Simulation summary

Task: estimate the r²SCAN + SOC result for orthorhombic ordered Sr0.5Ca0.5SnO3 (Pmc21).
Answer: SOC-corrected r2SCAN band gap 2.90 eV

Task: estimate the DFT-HSE06 result for F-43m ZnSe(110) on I-42d CuInS2(110).
Answer: valence band offset of the film with respect to the substrate -0.42 eV

Q: What does DFT-r2SCAN give for Ba5Pt2O9 (P321) (at 300 K)?
A: The lattice thermal conductivity along the a axis within a single 100 nm grain is 1.1 W/(m·K), the single-grain lattice thermal conductivity κ_l (b axis, 100 nm grain) is 1.1 W/(m·K) and the lattice contribution to the thermal conductivity along c within one grain of size 100 nm is 1.9 W/(m·K).

Q: What does r²SCAN+rVV10 give for Ge28As29Se13S30 glass (at.%) (remark: a learned potential made the glass)?
A: The mass density is 3.935 g cm⁻³, the tensile modulus is 26.411 GPa, the average coordination number is 2.833, the avg. bond length is 2.369 Å and the formation energy E_f is -0.118 eV atom⁻¹.

Q: What does DFT-r2SCAN give for orthorhombic Sr2NiIrIn4 (Amm2)?
A: The number of 5p electrons per indium atom in filled states is 2.3 and the occupied In 5p band centre relative to E_F is -2.61 eV.

Q: What does r²SCAN+U+rVV10 shifted to the HSE06 gap give for TlGeVBr6 (P312)?
A: The computed onset–gap separation (E_onset − E_gap) is 0.05 eV, the direct optical absorption onset E_onset at 10 μm⁻¹ is 1.62 eV, the optical absorption coefficient for vertical transitions at a wavelength of 589 nm is 2.5 per μm and the theoretical maximum power conversion efficiency of a 0.5 μm thick solar cell from direct absorption is 28.1 %.

Q: What does r²SCAN+rVV10 with HSE06 band edges give for a missing Se atom (VSe) in rhombohedral Re6Se7I4 (R3c) (18b site (0.07, 0.37, 0.17))?
A: The number of unpaired spins in charge state +1 is 1, the number of unpaired spins in charge state 0 is 0.00 and the number of unpaired spins in charge state -1 is 1.

Task: estimate the r²SCAN+rVV10 with HSE06 band edges result for Te on the Zn site (TeZn) in tetragonal ordered Cd0.5Zn0.5Te (P-4m2) (remark: further charges may be stable).
Answer: number of unpaired spins in charge state +2 0.00, number of unpaired spins in charge state +1 1, number of unpaired spins in charge state 0 0.00 and number of unpaired spins in charge state -2 0.00